DFT results

Q: What does hybrid DFT (HSE06) give for NaLi₂TaTe₄ [P4̄2m, tetragonal]?
A: The calculated band gap is 2.42 eV.

Task: estimate the DFT (r2SCAN) result for copper monoxide (CuO) [P4₂/mmc, tetragonal] ((001) biaxial strain, ε_∥ = +1.5%, ε_⊥ = 0).
Answer: density of states within about 0.2 eV of the Fermi level 0.550 states/eV per atom and mean Fermi velocity 2.989 10⁵ m/s

Q: What does DFT (PBEsol) give for NiCuAl₂ [P4/mmm, tetragonal] (in the RuCuAl₂ lattice)?
A: The resistivity from phonons at 300 K (in the basal plane) is 8.952 μΩ cm, the resistivity from phonons at 300 K (along c) is 9.917 μΩ cm, the electron-phonon coupling constant λ is 0.358 and the electrons' mean free path at 300 K is 13.57 nm.

Task: estimate the r²SCAN result for a crystal of silicon grown at 600 °C with gallium impurities at a density of 10^20.12 cm⁻³ (remark: in holes, at the solubility limit).
Answer: log10 of the doping limit per cm³ 19.39

Q: What does r²SCAN+rVV10 give for Rh₃Te₄ [C2/m, monoclinic]?
A: The volume is 22.5 Å³/atom.

Task: estimate the r²SCAN+rVV10 result for nickelous iodide (NiI₂) [P3̄m1, trigonal].
Answer: density 5.91 g/cm³, energy above competing phases -179 meV/atom and cohesive energy 2.94 eV/atom
As measured, NiI2 (R-3m) has a cohesive energy of 2.48 eV per atom (heats of formation). As measured, NiI2 (hexagonal, R-3m) has a density of 5.834 g/cm³.

Q: What does hybrid DFT (HSE06) give for Zn₄InP [F4̄3m, cubic]?
A: The magnetic moment is 0.00 μB/atom.

Task: estimate the hybrid DFT (HSE06) result for CsBaSb [Pnma].
Answer: calculated band gap 1.89 eV

Task: estimate the r²SCAN+rVV10 result for Na₂LuInO₄ [R3̄m, rhombohedral].
Answer: density 6.61 g/cm³ and cohesive energy 5.13 eV/atom

Task: estimate the r²SCAN+rVV10 result for the (001) surface of CaIr2Si2 [I4/mmm] (another cut).
Answer: surface energy 1.59 J/m2

Q: What does hybrid DFT (HSE06) give for AuCrTeSe [R3m, rhombohedral]?
A: The calculated band gap is 0.77 eV.

Task: estimate the r²SCAN+rVV10 result for Ba₂TiWS₆ [P3̄m1, trigonal] (remark: the magnetic order is undecided).
Answer: largest atomic moment 0.29 μB, magnetisation 0.02 T, size of the spin polarisation at Fermi level 63 % and lead of parallel spins over the best other order 0.0 meV per magnetic atom